Crystal & Space group & Functional & Result \\
\hline
Al$_{4}$Cu & No. 68 & GGA-PBEsol & cell volume 330.7 Å³; number of formula units Z 4; volume per atom 16.53 Å³ \\
Zn$_{5}$TeSe$_{4}$ & No. 119 & r2SCAN+rVV10 & unit cell volume 470.2 Å³; number of formula units Z 2 \\
CaLaPdCu & F-43m & GGA-PBEsol & cell volume V (Z = 4) 356.8 Å³; volume per atom 22.30 Å³ \\
Rh5InAl4 & P4/mmm & PET-OMat-S (machine-learned potential) & cell volume V 142.3 Å³; number of formula units Z 1 \\